In3AsSe2S in R3m | HSE06+D3 | total magnetization 0.00 μB per formula unit
BaGaGe in P63/mmc | r2SCAN | total magnetization 0.00 μB per formula unit
MnNi4Zn in C2/m | r2SCAN | total magnetization 5.45 μB per formula unit
K2AgCuF6 in P4/mmm | r2SCAN (remark: the magnetic order is undecided) | total magnetization 0.00 μB per formula unit
Ni4IrCu3 in P2/c | r2SCAN | total magnetization 3.02 μB per formula unit
magnesium hafnate (MgHfO3) in R-3 | r2SCAN | total magnetization 0.00 μB per formula unit
Mn2TiSe4 in Cm | LDA (remark: other calculations of this phase find no net moment) | total magnetization 9.16 μB per formula unit
NaSeH in R3m | r2SCAN+rVV10 | total magnetization 0.00 μB per formula unit
Mn2PCl in P-6m2 | r2SCAN+rVV10 | total magnetization 0.00 μB per formula unit
vanadium(III) oxychloride (VOCl) in Pmmn | BEEF-vdW | total magnetization 2.00 μB per formula unit
GdPb3 in R-3m | PBEsol+U (remark: another spin order may be lower) | total magnetization 7.26 μB per formula unit
KSnSb in R3m | HSE06 | total magnetization 0.00 μB per formula unit
Ba3LaIr2O9 in C2/c | r2SCAN | total magnetization 0.98 μB per formula unit
TlNiInF6 in P312 | PBEsol | total magnetization 2.00 μB per formula unit
TaNb2MoCo8 in R3m | PBE (remark: doubtful) | total magnetization 0.01 μB per formula unit
Na3Mg2NbO6 in C2/m | PBEsol | total magnetization 0.00 μB per formula unit
LuHf2O4N in Cmcm | HSE06 | total magnetization 0.00 μB per formula unit
FeCo3Pd3 in Cm | r2SCAN (remark: another spin order may be lower) | total magnetization 9.68 μB per formula unit
IrV2RuO6 in R3 | PBEsol (remark: another spin order may be lower) | total magnetization 3.0 μB per formula unit
TlGa2ClF6 in Pc | r2SCAN | total magnetization 0.00 μB per formula unit
ZrBr2Cl in C2/m | optB86b-vdW | total magnetization 0.00 μB per formula unit
PbPa2MoO8 in Cmmm | r2SCAN | total magnetization 0.00 μB per formula unit
L21 TmAu2In | PBE+U (remark: other calculations of this phase find no net moment) | total magnetization 1.43 μB per formula unit
Dy3Hg3Sn2 in Cmcm | r2SCAN (remark: 4f moments left out) | total magnetization 0.00 μB per formula unit